Compound & Symmetry & Case & Functional & Remark & Result & experiment \\
\hline
SrMgSbF & P4/nmm & substitutional Li on the Mg site (Li_Mg), in the growth environment that most promotes this defect & r²SCAN with HSE06 band edges & - & defect formation energy at mid-gap -0.06 eV & - \\
CaLaCuSn & F-43m & - & r2SCAN meta-GGA & - & ΔEf -0.48 eV per atom & - \\
Rb2MnH4 & I4/mmm & - & DFT-LDA & not the ground state & magnetic moment per atom 0.55 μB per atom & - \\
BaPdTe & P63/mmc & - & r²SCAN with spin–orbit coupling & - & spin-orbit-induced spin splitting in the valence band 0.00 meV; α (VB spin splitting) 0.00 eV Å; conduction-band spin splitting 0.00 meV; CB spin-splitting coefficient α 0.00 eV Å & - \\
Nd2Ta2O7Cl2 & C2/m & - & r2SCAN meta-GGA & - & G 64 GPa; Young's modulus 166 GPa & - \\
Be2HgZn2Se5 & R3m & - & AK13 & - & me* 0.29 mₑ & - \\
Ba2SrMgIn2 & Pmc21 & - & r2SCAN meta-GGA & - & calculated energy band gap 0.00 eV & - \\
Bi2GeTe4(0001) (R-3m) with a GdNbO4(010) (C2/c) overlayer & - & - & r²SCAN+rVV10 & - & ideal work of separation 0.328 J m⁻²; minimum distance across the interface d_min 3.17 Å; dipole-induced potential shift at the interface 0.143 eV & - \\
Hf4PN3 & P63/mmc & - & r2SCAN meta-GGA & - & average interband contribution to Im(ε) in the 800–2500 nm range 59 & - \\
rubidium perbromate & Pnma & - & r2SCAN meta-GGA & - & G 7.4 GPa; Young's modulus 19.4 GPa; Poisson's ratio 0.31; volumetric mass density 3.51 g cm⁻³; hydrostatic bulk modulus 17.3 GPa; universal anisotropy factor AU 1.3 & density = 3.68 g/cm³ (298 K) \\
La4O4Se3(110) (Amm2) with a Si3Ge(112) (P-4m2) [diamond structure (110)] overlayer & - & - & r²SCAN+rVV10 & - & ideal work of separation 1.75 J m⁻²; minimum distance across the interface d_min 1.62 Å; dipole-induced potential shift at the interface 0.97 eV & - \\
Sr4Rh & Cmce & - & r²SCAN+rVV10 & - & ε″ (interband, 3 eV) 4.8; ε″ (interband, 5 eV) 1.7 & - \\
Zr15WO32 (012) & P1 & - & r2SCAN meta-GGA & may be polar & surface energy γ 1.28 J m⁻² & - \\
Nb2MoWSe8 & Pm & +2% equibiaxial strain in (001), other strain components zero & r²SCAN+D3(BJ) & doubtful: the cells may differ in a second way, such as a distortion that only some of them made, so their differences needn't come from the stated change & reflectance at 589 nm 35.47 %; index of refraction n for 589 nm light 3.818; k at 589 nm 0.674; index of refraction n for 193 nm light 1.732; k at 193 nm 2.268 & - \\
Ga4SnSb2Te & I-42m & - & r²SCAN+rVV10 & - & volumetric mass density 5.51 g cm⁻³; energy above the convex hull of competing phases 21 meV atom⁻¹; energy of cohesion 3.15 eV per atom & - \\
HfMnRh6 & P4/mmm & - & r2SCAN meta-GGA & - & largest sphere-integrated spin magnetic moment 3.81 μB & - \\